Calculated properties

Compound	Symmetry	Method	Result
La$_3$Pd$_4$Si$_4$	Immm	DFT-r2SCAN	d$_{NN}$(Si–Si) 2.41 Å; Pd–Si nearest-neighbor distance 2.46 Å; La–Pd nearest-neighbor distance 3.23 Å; La–Si nearest-neighbor distance 3.23 Å
NiInGaO4	Imma	r²SCAN+U	Ga–O nearest-neighbor distance 1.88 Å; Ni–O nearest-neighbor distance 2.08 Å; In–O nearest-neighbor distance 2.15 Å
intermetallic Ti₆IrBi₂	#189	DFT-r2SCAN	Ti–Ir nearest-neighbor distance 2.53 Å; Ti–Bi nearest-neighbor distance 2.89 Å
triiron aluminide (Fe$_3$Al)	Fm$\bar{3}$m	DFT-r2SCAN	Fe–Al nearest-neighbor distance 2.50 Å; d$_{NN}$(Fe–Fe) 2.50 Å
EuVO2(SeO3)2	P-1	DFT-r2SCAN	V–O nearest-neighbor distance 1.63 Å; Se–O nearest-neighbor distance 1.66 Å; Eu–O nearest-neighbor distance 2.30 Å
V2WSi2	P4/mbm	DFT-r2SCAN	d$_{NN}$(Si–Si) 2.37 Å; V–Si nearest-neighbor distance 2.45 Å; W–Si nearest-neighbor distance 2.53 Å
Ca$_2$AsN$_3$	Cmce	DFT-r2SCAN	As–N nearest-neighbor distance 1.77 Å; Ca–N nearest-neighbor distance 2.38 Å
K2Mg(H2P2O7)2·2H2O	P-1	DFT-r2SCAN	H–O nearest-neighbor distance 0.98 Å; P–O nearest-neighbor distance 1.50 Å; Mg–O nearest-neighbor distance 2.05 Å; K–O nearest-neighbor distance 2.77 Å
Fe$_3$O$_2$F$_4$	Cmmm	r²SCAN+U	Fe–O nearest-neighbor distance 1.92 Å; Fe–F nearest-neighbor distance 1.94 Å
MnPdO$_6$	P1	r²SCAN+rVV10	Mn–O nearest-neighbor distance 1.66 Å; Pd–O nearest-neighbor distance 1.91 Å
Ni$_2$RhPt	P4/mmm	DFT-r2SCAN	Ni–Rh nearest-neighbor distance 2.58 Å; Ni–Pt nearest-neighbor distance 2.63 Å
Rb$_3$Ge$_2$Br$_5$Cl$_2$	I4/mmm	r²SCAN+rVV10	Ge–Cl nearest-neighbor distance 2.55 Å; Ge–Br nearest-neighbor distance 2.72 Å; Rb–Cl nearest-neighbor distance 3.20 Å; Rb–Br nearest-neighbor distance 3.52 Å
Na$_3$LaY$_2$Te$_6$	C2/m	r²SCAN+rVV10	Y–Te nearest-neighbor distance 3.09 Å; Na–Te nearest-neighbor distance 3.16 Å; La–Te nearest-neighbor distance 3.20 Å
HgHfGeO$_5$	C2/c	DFT-r2SCAN	Ge–O nearest-neighbor distance 1.74 Å; Hf–O nearest-neighbor distance 2.07 Å; Hg–O nearest-neighbor distance 2.11 Å
La2Y3Ni2	C2/m	DFT-r2SCAN	Y–Ni nearest-neighbor distance 2.76 Å; La–Ni nearest-neighbor distance 2.85 Å
V3Cr2B6	Cmmm	DFT-r2SCAN	d$_{NN}$(B–B) 1.73 Å; Cr–B nearest-neighbor distance 2.17 Å; V–B nearest-neighbor distance 2.20 Å
KLiTlF$_5$	C2/c	DFT-r2SCAN	Li–F nearest-neighbor distance 1.88 Å; Tl–F nearest-neighbor distance 2.15 Å; K–F nearest-neighbor distance 2.55 Å
Zr$_5$ZnSb$_3$	P6$_3$/mcm	DFT-r2SCAN	Zr–Zn nearest-neighbor distance 2.73 Å; d$_{NN}$(Zr–Zr) 2.92 Å; Zr–Sb nearest-neighbor distance 2.95 Å
Ba$_3$Mo$_2$O$_2$(PO$_4$)$_4$	P$\bar{1}$	r²SCAN+U	P–O nearest-neighbor distance 1.52 Å; Mo–O nearest-neighbor distance 1.70 Å; Ba–O nearest-neighbor distance 2.69 Å
cubic CsSnBr3	Pm-3m	r²SCAN+rVV10	Sn–Br nearest-neighbor distance 2.89 Å; Cs–Br nearest-neighbor distance 4.08 Å
Pt$_4$GaSi$_3$	Pm	DFT-r2SCAN	Pt–Si nearest-neighbor distance 2.39 Å; Pt–Ga nearest-neighbor distance 2.52 Å
C6H14Cl5MoN2O2	P-1	r²SCAN+rVV10	H–C nearest-neighbor distance 1.09 Å; C–O nearest-neighbor distance 1.25 Å; N–C nearest-neighbor distance 1.28 Å; C–Cl nearest-neighbor distance 1.67 Å; Mo–O nearest-neighbor distance 1.67 Å; Mo–Cl nearest-neighbor distance 2.36 Å
SrPtP	Pmc2$_1$	DFT-r2SCAN	Pt–P nearest-neighbor distance 2.29 Å; Sr–P nearest-neighbor distance 3.12 Å; Sr–Pt nearest-neighbor distance 3.13 Å
Hf2IrAu	P4/mmm	DFT-r2SCAN	Hf–Ir nearest-neighbor distance 2.82 Å; Hf–Au nearest-neighbor distance 2.96 Å